First-principles data

Na2ZnGe in Cmcm | SevenNet-0 (machine-learned potential) | unit cell volume (Z = 4): 382.3 Å³
rhombohedral Ag2BiNbO6 in R3, rhombohedral | DFT-PBE | volume of the conventional unit cell (hexagonal axes): 433.0 Å³ | number of formula units Z: 3
tetragonal TiMoCo3Pt3 in P-4m2, tetragonal | DFT-PBEsol | unit-cell volume (8 atoms): 105.9 Å³ | volume per atom: 13.24 Å³
Ti3AlN4 in C2/m | MACE-MPA-0 (machine-learned potential) | unit cell volume: 150.0 Å³ | number of atoms in the cell: 16
cubic trinickel tetrasulfide in Fd-3m, cubic | DFT-PBEsol | volume of the conventional unit cell (56 atoms): 805.8 Å³
trigonal CaMg5P4 in P-3m1, trigonal | DFT-PBEsol | unit cell volume (10 atoms): 201.7 Å³
monoclinic Sc6Ni3Zn3BC2 in C2/m, monoclinic | DFT-r2SCAN | volume of the unit cell (30 atoms): 465.1 Å³
cubic MgScAgNi in F-43m, cubic | r²SCAN+rVV10 | cell volume: 265.7 Å³ | number of formula units Z: 4